DFT results

| Formula | Space group | Functional | Result |
|---|---|---|---|
| platinum | No. 225 | SCAN | cell volume (4 atoms) 59.16 Å³; volume per atom 14.79 Å³ |
| KSr2F6 | Immm | r2SCAN | cell volume (Z = 2) 310.9 Å³; volume per atom 17.27 Å³ |
| NiCoB2 | No. 12 | HSE06 | unit-cell volume (16 atoms) 122.5 Å³ |
| SnPtCa | No. 198 | r2SCAN | volume of the unit cell 315.1 Å³; number of atoms in the cell 12 |